Simulation summary

La2Cu2AlGa5 [Amm2], +2.4% uniaxial strain along [001] | HSE | N(E) within ~0.2 eV of EF 0.257 states/eV per atom | elastic strain energy 2.032 meV atom⁻¹ | σ_uniaxial (tensile > 0) 1.403 GPa
vanadium(IV) oxide (VO2) [Pca2_1, #29] | r²SCAN+U | electron band mass 2.00 m_0
La8Al2Ge [C2/m, #12] | GGA-PBEsol | N(E) within ~0.4 eV of EF 1.097 states/eV per atom
In5AsSb4 [R3m] | r²SCAN | N(E) within ~0.2 eV of EF 0.036 states/eV per atom
GeCO2Cl [C2/m, #12] | r²SCAN | formation energy -1.1 eV per atom
Zr6InZn [Pm-3, #200] | HSE | V/N 22 A^3/atom
BaP10 [Cmc21], S on P's site, site 4a at 0 0.19 0.58 | r²SCAN with HSE06 band edges (remark: further charges may be stable) | ε(1+/1-) − Ev 1.33 eV | Ec − ε(1+/1-) 0.62 eV
Zr2RhAs [Amm2] | r²SCAN | average imaginary part of the interband relative permittivity (800–2500 nm) 33
LuCoC [P4/mmm, #123] | r²SCAN | mass per unit volume 9.54 g/cm³ | energy relative to competing phases 65 meV atom⁻¹ | cohesion energy 5.88 eV per atom | density of states at the Fermi energy 0.30 per eV per atom
Ga4B2N4AsP [Cm] | r²SCAN | directionally averaged hole effective mass (harmonic mean) 0.313 m_0 | frequency of the highest optical mode at Γ in the computed cell 805.1 1/cm | excess enthalpy over a mechanical mixture of Imm2 Ga2BN2P and Imm2 Ga2BN2As 1.627 meV atom⁻¹
ScZrCoNi [F-43m, #216] | r²SCAN | logarithmic volume derivative of the magnetic moment 1.77 | B 121 GPa
Y6SnP2S3 [C2/m, #12] | r²SCAN | V/N 23 A^3/atom
trimanganese tetroxide (Mn3O4) [I4_1/a, #88] | r²SCAN+U | Pugh's ratio B/G 3.05 | longitudinal sound velocity 6.88 km/s | transverse sound velocity 3.29 km/s | mean sound velocity vm 3.70 km/s | Debye temperature (ΘD) 492 K | κL,min 1.5 W/(m·K)
KRbO [P4/nmm, #129] | HSE | mass per unit volume 3.202 g/cm³ | average nearest-neighbor distance 2.566 Å | a-axis lattice constant 4.670 Å | unit-cell parameter c 6.684 Å | Rb-site bond length averaged over the 8 nearest neighbours 3.061 Å
Cu2CdSiSe2S2 [Fmm2, #42], at 600 K | r²SCAN | 100 × F_cubic/F_harmonic at classical thermal displacements 29 | 100 × τ_4ph⁻¹/τ_total⁻¹ for heat-carrying modes 29 | Wigner coherence term as a percentage of total κL 10
Li2S(110) [Fm-3m]/ZnGeAs2(101) [I-42d] interface, lattice match 2 | r²SCAN+rVV10 | ideal work of separation 0.587 J/m2 | d_min (film–substrate) 2.32 Å | interface dipole Δ -0.740 eV